Simulation summary

Task: estimate the DFT (r2SCAN) result for epsilon-Al₈Fe₅.
Answer: bulk modulus 133 GPa

Task: estimate the DFT (r2SCAN) result for the NaS₂Sc(101̄4) surface [R3̄m].
Answer: surface ionization energy 5.47 eV

Task: estimate the DFT (PBEsol) result for CdCl₂SSb₂Se [Cm].
Answer: reflectance at 589 nm 30.01 %, refractive index at 589 nm 3.103, extinction coefficient at 589 nm 0.949, refractive index at 193 nm 1.034 and extinction coefficient at 193 nm 1.732

Q: What does r²SCAN+rVV10 shifted to the HSE06 gap give for Ba₂CrInTe₅ [Cmc2₁]?
A: The refractive index at long wavelengths is 3.05, the electronic permittivity is 9.33, the refractive index at 589 nm is 3.05, the birefringence at long wavelengths is 0.278, the birefringence at 589 nm is 0.156 and the onset of direct absorption at 1 per μm is 1.07 eV.